compound & symmetry & functional & Sommerfeld parameter γ [mJ/(mol K²)] \\
\hline
WNb$_3$ & Pm$\bar{3}$n, cubic & PBEsol+DMFT & 13.952 \\